Computed values

r2SCAN run on Ir₃S₈ (R-3) finished: lowest optical phonon at the zone centre (negative if imaginary) = 105.3 cm⁻¹, mean linear thermal expansion coefficient at 300 K = 5.789 10⁻⁶/K, mean Grüneisen parameter at 300 K = 1.007, heat capacity at constant pressure at 300 K = 238.1 J/(mol K), entropy at 298.15 K = 257.3 J/(mol K)
r2SCAN run on Cu₂InO₄Sc (C2/m) finished: lowest optical phonon at the zone centre (negative if imaginary) = 70.64 cm⁻¹, mean linear thermal expansion coefficient at 300 K = 2.639 10⁻⁶/K, mean Grüneisen parameter at 300 K = 0.432, heat capacity at constant pressure at 300 K = 159.36 J/(mol K), entropy at 298.15 K = 187.28 J/(mol K)